AuYSi (space group Cmc2<sub>1</sub>, no. 36) by DFT (r2SCAN) → cell volume V (Z = 4) 248.3 Å³, volume per atom 20.69 Å³
ordered In<sub>0.2</sub>Ga<sub>0.8</sub>Sb<sub>0.6</sub>As<sub>0.4</sub> (space group R3m, no. 160) by DFT (PBEsol) → cell volume V (hexagonal axes, 30 atoms) 820.5 Å³
ZnLi<sub>2</sub>SiTe<sub>4</sub> (space group I-42m, no. 121) by r2SCAN+rVV10 → cell volume V 454.1 Å³, number of atoms in the cell 16
Nb<sub>2</sub>AsP (space group Imm2, no. 44) by MACE-MPA-0 (machine-learned potential) → cell volume V 132.0 Å³, number of formula units Z 2